Calculated properties

wurtzite MgS [P6₃mc], started as wurtzite
functional: DFT-r2SCAN
calculated band gap: 4.15 eV

Ge5 S1 Se3 Sn1 Te2 [Cm]
functional: optB86b-vdW
remark: doubtful: it includes the strain energy of another functional's geometry
excess enthalpy over a mechanical mixture of Cm SnGe₅Se₃Te₃ and Cm SnGe₅Se₃S₃: 7.766 meV/atom

ZrSi₂(021)/YCuS₂(100) stack
functional: r²SCAN+rVV10
shortest nearest-neighbour distance across the interface: 2.20 Å
interfacial dipole: 0.659 eV

AgPd5Se8 [F-43m]
functional: DFT-r2SCAN
heat of formation: -0.29 eV per atom

Bi6 Nb3 O18 Sc1 [P1]
functional: DFT-HSE06
calculated minimum direct band gap: 4.00 eV
calculated electronic band gap E_g with SOC included: 3.70 eV
calculated smallest direct gap including spin–orbit coupling (SOC): 3.88 eV

Heusler Ni₂MnSn [Fm3̄m], (100) surface, MnSn termination above 2 Ni
functional: DFT-r2SCAN
work function Φ: 4.17 eV

CdSnAsP [I212121]
functional: r²SCAN+rVV10 and r²SCAN
remark: signs depend on the cell's orientation
e14: -0.08 C/m2
e25: -0.08 C/m2
e36: 0.00 C/m2

β-FeP₄
functional: r²SCAN with spin–orbit coupling
remark: The undoped crystal's own electrons and holes change the coefficient by 10 μV/K or more up to 10¹⁸ per cm³ at 900 K, and the second set's often at heavier doping and lower temperature too. Those values hang on the gap, and on giving electrons and holes the same relaxation time. r2SCAN usually makes a gap too narrow
undoped electrical conductivity over relaxation time along the best-conducting direction at 600 K: 0.00047 ×10¹⁸ per Ω m s
undoped electrical conductivity over relaxation time along the best-conducting direction at 900 K: 0.027 ×10¹⁸ per Ω m s
σ_2/τ (undoped, 600 K): 0.00030 ×10¹⁸ per Ω m s
σ_2/τ (undoped, 900 K): 0.020 ×10¹⁸ per Ω m s
undoped conductivity-to-relaxation-time ratio in the third most conductive principal direction at 600 K: 0.00021 ×10¹⁸ per Ω m s
undoped conductivity-to-relaxation-time ratio in the third most conductive principal direction at 900 K: 0.015 ×10¹⁸ per Ω m s